Simulation summary

| Crystal | Space group | Theory | Result |
|---|---|---|---|
| tetragonal Ga<sub>4</sub>GeSb<sub>2</sub>Te (112) | I-4 | r2SCAN | surface energy per unit area 0.70 J m-2 |
| NbCoIrAl | F-43m | r2SCAN | interband absorption onset energy 0.83 eV; fraction of incident sunlight absorbed by an opaque specimen 48 %; visible light transmittance of a 10 nm film 18 %; average imaginary part of the interband relative permittivity (800–2500 nm) 7.2 |
| hexagonal Ga<sub>5</sub>IrY<sub>3</sub> | P-62m | r2SCAN | V/N 19.7 Å^3/atom |
| Cs2AgLaI6 | P-3m1 | r2SCAN+rVV10 | magnitude of the I quadrupole coupling constant 159 MHz; highest ν<sub>NQR</sub>(I) 42.9 MHz |